Simulation summary

At the r²SCAN level, double perovskite Sr$_2$SmSbO$_6$ shows a mean Bader basin volume (Sr) of 16.8 Å³, a mean Bader basin volume (Sm) of 14.9 Å³, a mean Bader basin volume (Sb) of 8.9 Å³ and a mean Bader basin volume (O) of 14.6 Å³.
According to r2SCAN with HSE06 band edges, a H interstitial defect in half-Heusler ScAuSn has a transition level above valence band (+1/0) of 0.02 eV, a transition level below conduction band (+1/0) of 0.29 eV, a transition level above valence band (0/-1) of 0.03 eV and a transition level below conduction band (0/-1) of 0.28 eV.
According to SCAN, calcium silver selenide (CaAg$_2$Se$_2$) [P-3m1] has a calculated smallest direct gap of 0.960 eV.
According to r²SCAN, Ni2NbSb [Fm-3m] has a density of 9.44 g/cm³, an energy above competing phases of 293 meV/atom, a cohesive energy of 4.62 eV/atom and a states at Fermi level of 0.68 per eV per atom.
According to r2SCAN+rVV10 shifted to the HSE06 gap, NaOsOCl4 [C2/m] has a calculated onset above band gap of 0.04 eV, an onset of direct absorption at 10 per μm of 2.23 eV, a direct absorption at 589 nm of 0.35 per μm and an efficiency of an ideal solar cell 0.5 μm thick by direct absorption of 26.9 %.
According to HSE06, calcium titanium tantalum oxide (Ca$_2$TiTaO$_6$) [C2/m] has a calculated least direct gap of 1.86 eV and a calculated band gap with spin-orbit coupling of 1.60 eV.
At the HSE06 level, Mg4SnSSe4 [R3m] shows a calculated band gap of 1.63 eV.
According to r²SCAN, antiperovskite Ni$_3$ZnC has a volume of 10.4 Å³ per atom.
According to r2SCAN+D3(BJ), Ag2CdGeSTe3 [Ama2] has a calculated band gap of 0.00 eV.
According to r²SCAN, intermetallic TiCoNiPt [Pmmm] has a reflectance (450 nm) of 67 %, a reflectance (550 nm) of 68 %, a reflectance (633 nm) of 67 % and a reflectance (650 nm) of 67 %.
According to r²SCAN, Sr3Tl5 [Cmcm] has a shear modulus of 9.3 GPa, a Young's modulus of 25.3 GPa, a Poisson ratio of 0.36, a density of 8.25 g/cm³, a hydrostatic bulk modulus of 30.3 GPa and a universal anisotropy index of 4.5.
At the r²SCAN level, intermetallic ScPtAg [Cmcm] (remark: metallic, and in good metals electrons carry most of the heat) shows a bulk over shear modulus of 3.30, a longitudinal sound speed of 3.95 km/s, a transverse sound speed of 1.84 km/s, a mean sound speed of 2.07 km/s, a Debye temperature of 237 K and a minimum lattice thermal conductivity of 0.63 W/(m K).
According to r2SCAN+rVV10, a-Al$_{0.57}$Ca$_{0.43}$O$_x$ (remark: a learned potential made the glass) has a Cahill-Pohl minimum thermal conductivity at 300 K of 1.1 W/(m K), a Cahill-Pohl minimum thermal conductivity at high temperature of 1.4 W/(m K), a longitudinal speed of sound of 6.64 km/s and a transverse speed of sound of 3.55 km/s.
At the SevenNet-l3i5 (machine-learned potential) level, indium tantalum aluminum boride (In$_2$TaAlB$_8$) [P6/mmm] shows a lowest optical phonon at the zone centre (negative if imaginary) of -38.52 cm⁻¹.
According to r²SCAN, Ag$_3$AsSe$_4$ [Pmn2$_1$] (remark: the crystal is unstable) has an energy given off on taking up O2 of 4.52 eV per molecule.
At the r²SCAN level, HfTiN [C2/m] shows a plasma frequency of 3.28 eV, a rms Fermi velocity of 2.71 ×10⁵ m/s, a resistivity times mean free path of 13.7 ×10⁻¹⁶ Ω m², a lowest plasma frequency of 2.56 eV, a highest plasma frequency of 3.61 eV and a resistivity times mean free path along best axis of 11.5 ×10⁻¹⁶ Ω m².